Computed values

stillwellite-type PrGeBO5 in P31, #144 by BSE on r²SCAN -> O K-edge linear dichroism 1.31 Mb, energy of the first O K-edge peak below the conduction band minimum (BSE) -0.2 eV